Simulation summary

r2SCAN run on InMn4Ti5 in P4/mmm finished: unit cell volume = 147.1 Å³, number of atoms in the cell = 10
MACE-MPA-0 (machine-learned potential) run on HfO6SnSr2 in Pmna finished: unit cell volume = 276.0 Å³, number of formula units Z = 2
r2SCAN+rVV10 run on Ni2S4Zr in P2_1/m finished: unit cell volume = 455.8 Å³, number of formula units Z = 4, volume per atom = 16.28 Å³
RPBE run on MgO4Se in Cmcm finished: unit cell volume = 322.3 Å³, number of formula units Z = 4
r2SCAN-L run on AgBaInPd in R3m finished: unit cell volume (hexagonal axes, 12 atoms) = 331.8 Å³
r2SCAN run on Ag2GeMgSe3Te in Cm finished: unit cell volume (16 atoms) = 435.9 Å³, volume per atom = 27.24 Å³
PBEsol run on CSi4 in Imm2 finished: unit cell volume = 307.8 Å³, number of atoms in the cell = 20
r2SCAN+rVV10 run on Cd3SeTe2 in Imm2 finished: unit cell volume = 390.4 Å³, number of formula units Z = 2